Computed values

At the r²SCAN+rVV10 level, AcLuCl$_6$ [#51] shows a magnetic moment of 0.00 μB per formula unit.